Calculated properties

SevenNet-0 (machine-learned potential) run on Ba-Rh-Ga compound Ba₂Rh₂Ga (R-3m) finished: lowest optical phonon at the zone centre (negative if imaginary) = 33.72 cm⁻¹
r2SCAN+U+rVV10 run on (H3O)Fe(H5O2)F5·2H2O (Pc) finished: energy above hull = 0.0 meV/atom, density = 2.07 g/cm³
HSE06+D3 run on Ta2Se5 (Pmmn) finished: mean electron effective mass = 0.73 electron masses
r2SCAN and PBEsol+U run on barium ytterbium bismuth oxide Ba₂YbBiO₆ (R-3) finished: highest polar longitudinal frequency = 634 cm-1
r²SCAN run on Cu-Fe-Ga compound Cu₂FeGa (P4/mmm) finished: nearest neighbours (Cu–Cu) = 2.57 Å, nearest neighbours (Fe–Ga) = 2.57 Å
HSE06 + spin-orbit coupling run on RbGeBr₃ (rubidium germanium tribromide) (Pna2₁), negative charge carriers (e⁻) finished: Seebeck coefficient at 900 K (doping 1e+18 per cm³) = -680 μV/K, Seebeck coefficient at 900 K (doping 1e+19 per cm³) = -483 μV/K, Seebeck coefficient at 900 K (doping 1e+20 per cm³) = -296 μV/K, Seebeck coefficient at 900 K (doping 1e+21 per cm³) = -139 μV/K
r2SCAN+U run on magnesium iron oxide MgFeO₃ (R-3) finished: mean Bader basin volume (Mg) = 4.7 Å³, mean Bader basin volume (Fe) = 7.0 Å³, mean Bader basin volume (O) = 12.7 Å³
r²SCAN run on Rh6PtAl (C2/m) finished: formation energy = -0.27 eV per atom
r²SCAN run on BaGdF₅ (barium gadolinium fluoride) (C2/c) finished: field gradient Vzz (Ba) = 5.81 ×10²¹ V/m², field gradient's asymmetry (Ba) = 0.71, quadrupole coupling size (Ba) = 33.2 MHz, highest NQR line (Ba) = 17.9 MHz, field gradient Vzz (Gd) = 9.98 ×10²¹ V/m², field gradient's asymmetry (Gd) = 0.69
r²SCAN run on rock-salt tantalum(IV) carbide finished: bulk modulus = 341 GPa [observed: bulk modulus = 330 GPa (298 K, isothermal)]
AMSET without the carriers' screening of phonons (r2SCAN's bands fitted to HSE06's, with spin-orbit coupling) run on TaI4 (C2/m) finished: share of polar phonons in the pure crystal's scattering of holes at 900 K = 90 %, ratio of the best axis's peak power factor with holes at 900 K by AMSET to the worst axis's at that doping = 6.6, peak power factor with holes at 900 K by AMSET along the best axis = 15.3 μW/(cm K²), conductivity with 10¹⁹ holes per cm³ at 900 K by AMSET = 11 S/cm, mobility with 10¹⁹ holes per cm³ at 900 K by AMSET = 7 cm²/(V s)
r²SCAN run on Fe-Co-Ni compound FeCoNi₄ (Pmmm), (021) slab finished: work function = 4.66 eV
r²SCAN run on Ni-Zn-Sn compound Ni₈Zn₂Sn (C2/m) finished: shear modulus = 70.7 GPa, Young's modulus = 188 GPa, Poisson ratio = 0.33, density = 9.32 g/cm³, hydrostatic bulk modulus = 184 GPa, universal anisotropy index = 1.2
PBEsol run on Zr₅Te₂S₂ (C2/m) finished: volume = 21.7 Å³ per atom
r²SCAN run on Co3FeS4 (P-43m) finished: permittivity at 633 nm (ε1) = 6.2, permittivity at 633 nm (ε2) = 12
r²SCAN run on Sr-Cu compound SrCu₁₁ (I4₁/amd) finished: electrons per atom (filled shells, Cu 3d) = 9.8, band centre from the Fermi level (filled shells, Cu 3d) = -3.03 eV